First-principles data

1. CdZnS2 (I-42d), at 300 kelvin: DFT (r2SCAN) median free path (heat carriers) 190 nm, median speed (heat carriers) 2.3 km/s, median lifetime (heat carriers) 78 ps
2. RbGa3(SeO3)2F6 (P63mc), at 300 kelvin: DFT (r2SCAN) median free path (heat carriers) 4.5 nm, median speed (heat carriers) 1.8 km/s, median lifetime (heat carriers) 2.6 ps
3. In2TeSe2 (I41md), at 600 kelvin: r²SCAN+rVV10 median free path (heat carriers) 19 nm, median speed (heat carriers) 1.3 km/s, median lifetime (heat carriers) 14 ps
4. RaFe2Se4 (I4/m), at 600 kelvin: r²SCAN+rVV10 median free path (heat carriers) 2.2 nm, median speed (heat carriers) 1.6 km/s, median lifetime (heat carriers) 1.4 ps
5. SrCa2Bi2 (P-3m1), at 600 kelvin: r²SCAN+rVV10 median free path (heat carriers) 22 nm, median speed (heat carriers) 1.7 km/s, median lifetime (heat carriers) 12 ps
6. W3MoTe2Se6 (P-6m2), at 600 K: r²SCAN+rVV10 median free path (heat carriers) 58 nm, median speed (heat carriers) 2.5 km/s, median lifetime (heat carriers) 22 ps
7. V2AlC MAX phase (P63/mmc), at 600 K: DFT (r2SCAN) median free path (heat carriers) 32 nm, median speed (heat carriers) 3.4 km/s, median lifetime (heat carriers) 9.1 ps
8. sulvanite Cu3VS4, at 300 kelvin: DFT (r2SCAN) median free path (heat carriers) 120 nm, median speed (heat carriers) 2.3 km/s, median lifetime (heat carriers) 49 ps
9. La2FeSbO7 (Imma), at 300 kelvin: r²SCAN+U median free path (heat carriers) 18 nm, median speed (heat carriers) 3.0 km/s, median lifetime (heat carriers) 5.2 ps
10. Cu2Al2Te3S (C2), at 600 kelvin: r²SCAN+rVV10 median free path (heat carriers) 80 nm, median speed (heat carriers) 2.3 km/s, median lifetime (heat carriers) 33 ps
11. Ba3MnSb2O6 (P-3m1), at 300 kelvin: r²SCAN+U median free path (heat carriers) 21 nm, median speed (heat carriers) 2.4 km/s, median lifetime (heat carriers) 8.3 ps
12. CaMn2SnO6 (R3), at 300 kelvin: r²SCAN+U median free path (heat carriers) 48 nm, median speed (heat carriers) 3.5 km/s, median lifetime (heat carriers) 11 ps